Simulation summary

When L12 TiPd3 (space group Pm-3m) is calculated with r2SCAN, the volume of the unit cell (Z = 1) is 59.19 Å³. When monoclinic PtPdNi2Ge4 (space group Pm) is calculated with PBEsol, the volume of the unit cell (8 atoms) is 117.3 Å³. When trigonal SrZnO2 (space group P3_121) is calculated with SevenNet-l3i5 (machine-learned potential), the unit-cell volume is 189.8 Å³, the number of atoms in the cell is 12 and the volume per atom is 15.81 Å³. We ran r2SCAN on trigonal Cd3HgSe3Te (space group P3m1) and found that its unit-cell volume is 244.6 Å³, its number of formula units Z is 1 and its volume per atom is 30.57 Å³. When trigonal PdPtSb2 (space group P-3m1) is calculated with HISS, the volume of the conventional unit cell is 81.38 Å³ and the number of formula units Z is 1. When orthorhombic MgCd2Zn3Te6 (space group Pmm2) is calculated with HSE06, the unit-cell volume is 382.0 Å³ and the number of formula units Z is 1. When Li2Fe3O5 (space group P-1) is calculated with r2SCAN, the unit cell volume (20 atoms) is 182.0 Å³ and the volume per atom is 9.100 Å³. We ran PBEsol on tetragonal Cd4HgSe5 (space group I4/mmm) and found that its unit cell volume is 450.3 Å³ and its number of formula units Z is 2. We ran r2SCAN on Sc4Pt2PdNi (space group R-3m) and found that its cell volume (hexagonal axes, 24 atoms) is 415.4 Å³. We ran MACE-MPA-0+D3(BJ) (machine-learned potential) on monoclinic Mo4S5SeTe2 (space group Cm) and found that its volume of the conventional unit cell is 479.3 Å³, its number of formula units Z is 2 and its volume per atom is 19.97 Å³. We ran r2SCAN on trigonal LiInRuH6 (space group P312) and found that its unit cell volume (9 atoms) is 88.99 Å³. We ran r2SCAN on cubic Nb (space group Im-3m) and found that its volume of the conventional unit cell is 35.99 Å³ and its number of atoms in the cell is 2. We ran r2SCANh on monoclinic Lu2MgTaO5N (space group Pc) and found that its unit cell volume is 230.4 Å³ and its number of atoms in the cell is 20. When hexagonal CaIn2AsP (space group P6_3mc) is calculated with PBE+D4, the conventional cell volume is 257.7 Å³, the number of formula units Z is 2 and the volume per atom is 25.77 Å³. We ran PET-OMAD-S (machine-learned potential) on Hf4NbTa5Si6 (space group P3) and found that its volume of the conventional unit cell is 266.0 Å³ and its number of formula units Z is 1. When hexagonal WMnZnAl9 (space group P-6m2) is calculated with PBE, the cell volume V (Z = 1) is 193.2 Å³. We ran SCAN on 1T-CrTe2 (space group P-3m1) and found that its volume of the conventional unit cell is 78.90 Å³, its number of formula units Z is 1 and its volume per atom is 26.30 Å³. When monoclinic MnPt4Cu (space group P2_1/m) is calculated with r2SCAN, the cell volume V is 174.6 Å³ and the number of formula units Z is 2. When cubic perovskite BaMoO3 (space group Pm-3m) is calculated with PBEsol, the volume of the conventional unit cell is 64.70 Å³ and the number of formula units Z is 1. We ran PBE+D3(BJ) on trigonal NbW2ZrSe8 (space group P3m1) and found that its unit cell volume (Z = 1) is 254.9 Å³. When BaH2 (space group Pnma) is calculated with r2SCAN, the unit cell volume (Z = 4) is 222.0 Å³. When Li2BaSiO4 (space group I-42m) is calculated with rigid-ion Morse (force field), the unit cell volume (Z = 2) is 197.8 Å³. When trigonal Ga2ScB3N6 (space group P3m1) is calculated with PW91, the cell volume V (12 atoms) is 111.0 Å³ and the volume per atom is 9.250 Å³. When monoclinic Mg2SO4 (space group P2/c) is calculated with rev-vdW-DF2, the volume of the conventional unit cell is 215.4 Å³ and the number of formula units Z is 2.